Simulation summary

Ag₃VSe₄ (P4̄3m) by r2SCAN+rVV10 -> total spin moment 0.00 μB per formula unit
Nd₂Ti₃O₈I₂ (Pbcn) by DFT-PBEsol (remark: 4f moments left out) -> total spin moment 0.00 μB per formula unit
Ni₂BiPO₆ (Cmcm) by PBE+U -> total spin moment 0.00 μB per formula unit
Li₃SbTe₈ (I4/mmm) by r2SCAN+rVV10 -> total spin moment 0.00 μB per formula unit
Cs₅CoSO₂ (P4/mmm) by PBE0-1/3 (remark: another spin order may be lower) -> total spin moment 2.00 μB per formula unit
Cu2HgSiSeS3 (Cm) by r2SCAN+rVV10 -> total spin moment 0.00 μB per formula unit
Y₂PdAu₃ (P4mm) by DFT (LDA) -> total spin moment 0.00 μB per formula unit
MgMnTiS₄ (Imma) by DFT (r2SCAN) (remark: the magnetic order is undecided) -> total spin moment 5.00 μB per formula unit
ZnInBS₄ (I4̄) by r2SCANh -> total spin moment 0.00 μB per formula unit
HfVO₄ (Pc) by SCAN (remark: another spin order may be lower) -> total spin moment 1.00 μB per formula unit
LaMn2Ni3 (P6/mmm) by DFT (r2SCAN) -> total spin moment 8.19 μB per formula unit
L11 PtCo (R-3m) by DFT-PBEsol -> total spin moment 2.11 μB per formula unit
Th₂(CN₂)N₂ (Cmce) by DFT (r2SCAN) -> total spin moment 0.00 μB per formula unit
Fe₃Ir (Immm) by TM -> total spin moment 9.01 μB per formula unit
Pt₄CoNi₃Ga₄ (P1̄) by DFT-PBEsol (remark: another spin order may be lower) -> total spin moment 1.52 μB per formula unit
Sr₂Ag₂SeSF₂ (P4/nmm) by r2SCAN+rVV10 -> total spin moment 0.00 μB per formula unit